DFT results

We ran PET-MAD-S 1.6 (machine-learned potential) on YZrP2 in C2/m and found that its Γ-point frequency of the computational cell's topmost phonon branch is 314.2 cm⁻¹.

When Cu4Hg2SiGeS8 in Pm (+0.5% uniaxial strain along [100]) is calculated with HSE06, the theoretical band gap E_g is 1.5 eV.

When Co4Ga3Ge (cobalt gallium germanide) in R3 is calculated with r²SCAN+DMFT at 600 K with a fixed double counting, the magnetic-ion character at the poorer band edge in DMFT, set to 0 if gapless or if a wide band determines the gap is 0.00 % and the DMFT lasting moment m averaged over the Co sites is 0.29 μ_B.

We ran PBEsol on AlInO2 in I4mm and found that its CBM effective mass is 0.26 m0.